Computed values

Mg(SCN)2·4H2O (space group P21/c) / r²SCAN+rVV10 / energy above the hull (EAH) 115 meV per atom / cohesive energy E_c 4.15 eV per atom / theoretical density 1.56 g/cc
Sn2Ge2O7 (space group P-1) / DFT-r2SCAN / energy above the hull (EAH) 88 meV per atom / cohesive energy E_c 4.78 eV per atom / theoretical density 5.48 g/cc / formation energy with SOC -1.670 eV per atom